DFT results

We ran DFT-r2SCAN on Ag3SbS4 (I-42m) and found that its 11 component of the elastic stiffness tensor in Voigt notation is 62.6 GPa, its 12 component of the elastic stiffness tensor in Voigt notation is 49.9 GPa, its 13 component of the elastic stiffness tensor in Voigt notation is 49.4 GPa, its 33 component of the elastic stiffness tensor in Voigt notation is 63.9 GPa, its 44 component of the elastic stiffness tensor in Voigt notation is 15.7 GPa and its 66 component of the elastic stiffness tensor in Voigt notation is 18.8 GPa.

We ran r²SCAN, harmonic on CoNi4Be8 (I4/mmm) and found that its softest optical mode frequency at the Γ point (r2SCAN, negative for an unstable mode) is 106 cm-1, its maximum Γ-point phonon frequency ω_max (r²SCAN, no non-analytic term correction) is 597 cm-1, its lowest cell-doubling phonon frequency (r2SCAN, negative if imaginary) is 55 cm-1, its r²SCAN minimum phonon frequency (negative if imaginary, otherwise set to 0) is 0 cm-1, its highest frequency in the r²SCAN phonon dispersion is 600 cm-1 and its centre of gravity of the r²SCAN vibrational density of states is 385 cm-1.

When a Cmcm NbB(010) contact on I4/mmm Bi2O2Se(103) is calculated with r²SCAN+rVV10 with HSE06 band edges (remark: this method failed a lab check: a barrier's change between two metals on one substrate), the n-SBH is -0.612 eV and the p-SBH is 1.56 eV.

We ran r²SCAN+rVV10 on Cs2AgTaS4 (Fddd, orthorhombic) and found that its average on-site IFC (Cs) is 27 N/m, its average on-site IFC (Ag) is 66 N/m, its average on-site IFC (Ta) is 443 N/m and its average on-site IFC (S) is 134 N/m.

We ran DFT-r2SCAN on ScFeNi2C (P4/mmm, tetragonal) and found that its shortest Fe–C bond length is 1.92 angstrom, its shortest Ni–C bond length is 1.93 angstrom and its shortest Sc–Ni bond length is 2.72 angstrom.

We ran r²SCAN+rVV10 on a film of Pbcn W2C(101) on Pbcn Mo2C(101), fit 2 and found that its ideal work of separation (W_sep) is 7.09 J m-2, its minimum interfacial distance is 2.09 angstrom and its ΔΦ (W2C relative to Mo2C) is -0.181 eV.

When Co2AlSi2 (P-3m1, trigonal) (+1.5% biaxial strain in the (10-10) plane) is calculated with optPBE-vdW (remark: without LO-TO splitting), the highest phonon wavenumber at q = 0 (without LO–TO splitting) is 390 cm-1.

We ran HSE06 + SOC on holes in CdSiN2 (I-42d, tetragonal) and found that its thermopower at 900 K for a doping level of 1e+18 cm⁻³ is 819 μV K⁻¹, its thermopower at 900 K for a doping level of 1e+19 cm⁻³ is 621 μV K⁻¹, its thermopower at 900 K for a doping level of 1e+20 cm⁻³ is 424 μV K⁻¹ and its thermopower at 900 K for a doping level of 1e+21 cm⁻³ is 236 μV K⁻¹.

We ran DFT-PBEsol on In5GaAl2N2P6 (Cm, monoclinic) (-2% uniaxial strain along [001]) and found that its elastic strain energy is 2.362 meV/atom and its uniaxial normal stress (compression negative) is -1.841 GPa.

When Sc2Hf2O7 (C2/m, monoclinic) is calculated with DFT-r2SCAN (remark: without LO-TO splitting), the highest phonon wavenumber at q = 0 (without LO–TO splitting) is 924 cm-1.

When Hf4CrZn3 (P4/mmm, tetragonal) is calculated with DFT-r2SCAN, the small-sphere absorption in water over the 400–700 nm range is 12 μm²/μm³ and the small-sphere absorption in water over the 700–1350 nm range is 4.4 μm²/μm³.

We ran r²SCAN+rVV10 on Rb2PbThSe4 (P2/m) and found that its electron effective mass m* is 0.91 mₑ.

We ran optB86b-vdW on Cu3Au-type Ni3In (+4.5% shear strain between [001] and [110]) and found that its net spin moment is 0.2 μ_B/atom.

When Co4ZnGa3 (P4/mmm, tetragonal) is calculated with BEEF-vdW, the ΔHf is -0.2 eV per atom.

We ran DFT-r2SCAN on Au2PbBi (Amm2) and found that its N(EF) including spin-orbit coupling is 0.41 per eV per atom.

When ScMgAuSn (Pmmm, orthorhombic) is calculated with DFT-r2SCAN, the mean imaginary part of the interband dielectric function from 800 to 2500 nm is 23.

When La2SbS5 (Pbam) is calculated with DFT-HSE06, the ΔHf is -1.6 eV per atom.

When Ba3O2(O2) (P21/c, monoclinic) is calculated with DFT-r2SCAN, the ΔHf is -2.5 eV per atom.

When Na2LiAlH6 (Fm-3m) is measured, the density is 1.405 g/cm³. When elpasolite Na2LiAlH6 is calculated with DFT-r2SCAN, the ΔE_hull is 0.0 meV/atom, the cohesion energy is 2.44 eV per atom and the crystallographic density Dx is 1.47 g cm⁻³.

We ran DFT-r2SCAN on EuNi2As2 (I4/mmm) and found that its shortest Ni–As bond length is 2.35 angstrom and its shortest Eu–As bond length is 3.19 angstrom.

When MnTa2S5 (Cmcm, orthorhombic) is calculated with r²SCAN+rVV10 (remark: has imaginary modes; without LO-TO splitting), the highest phonon wavenumber at q = 0 (without LO–TO splitting) is 403 cm-1.

When electrons in Zn4SeS3 (R3m) is calculated with r²SCAN + SOC, the thermopower at 300 K for a doping level of 1e+18 cm⁻³ is -276 μV K⁻¹, the thermopower at 300 K for a doping level of 1e+19 cm⁻³ is -109 μV K⁻¹ and the thermopower at 300 K for a doping level of 1e+20 cm⁻³ is -28 μV K⁻¹.

We ran r²SCAN + SOC on Cu3AsSe2S2 (Fmm2, orthorhombic) (remark: The undoped crystal's own electrons and holes change the coefficient by 10 μV/K or more up to 10²¹ per cm³ at 300 K, up to 10²¹ at 600 K and up to 10²¹ at 900 K, and the second set's often at heavier doping and lower temperature too. Those values hang on the overlap, and on giving electrons and holes the same relaxation time. r2SCAN can close a real gap) and found that its intrinsic σ/τ along the a axis at 300 K is 38 ×10¹⁸ per Ω m s, its intrinsic σ/τ along the a axis at 600 K is 43 ×10¹⁸ per Ω m s, its intrinsic σ/τ along the a axis at 900 K is 51 ×10¹⁸ per Ω m s, its intrinsic σ/τ along b at 300 K is 31 ×10¹⁸ per Ω m s, its intrinsic σ/τ along b at 600 K is 36 ×10¹⁸ per Ω m s and its intrinsic σ/τ along b at 900 K is 44 ×10¹⁸ per Ω m s.

When Sc6Se2S3 (C2/m) is calculated with DFT-r2SCAN, the hyperbolic window width is 0.00 eV and the mean imaginary part of the interband dielectric function from 800 to 2500 nm is 34.

When AuCu2InSn4 (P-3m1, trigonal) is calculated with DFT-HSE06, the density of electronic states g(E) within roughly 0.2 eV on either side of the Fermi level is 0.374 states/eV per atom.

We ran r²SCAN+rVV10 on La6Co2Rh (P-31m) and found that its resistivity–mean free path product along the worst axis is 17.4 ×10⁻¹⁶ Ω m².

When SrBi3Fe3TiO12 (R3, rhombohedral) is calculated with r²SCAN+U, the magnitude of the Ti quadrupole coupling constant is 11.7 MHz and the highest nuclear quadrupole resonance frequency of titanium is 2.50 MHz.

We ran DFT-r2SCAN on Na5PaS5 (C2/m) (at 300 K) and found that its κL,a is 2.9 W/m·K, its b-direction phonon thermal conductivity kph is 4.5 W/m·K and its κL along c is 2.2 W/m·K.

We ran r²SCAN+rVV10 on BiRhCl6 (C2, monoclinic) and found that its hole effective mass at 5° from [101] is 2.2 mₑ, its [10−1] hole mass is 3.1 mₑ and its hole effective mass along the b axis is 5.4 mₑ.

When CsCuMgS2 (Cmme, orthorhombic) is calculated with r²SCAN+rVV10 shifted to the HSE06 gap, the n(0) is 2.05, the electronic contribution to the dielectric constant is 4.19, the refractive index at a wavelength of 589 nm is 2.12, the long-wavelength Δn is 0.047, the 589 nm birefringence is 0.056 and the constringence is 19.

When YScZn10 (Pmmm) is calculated with DFT-r2SCAN, the average Bader volume of Y is 16.5 Å3, the average Bader volume of Sc is 13.1 Å3 and the average Bader volume of Zn is 16.3 Å3.

We ran HISS on a neutral Ir antisite on the Ni site in IrNiCu2Al4 (Cmm2, orthorhombic) (32-atom cell) and found that its density of electronic states g(E) within roughly 0.4 eV on either side of the Fermi level is 0.179 states/eV per atom.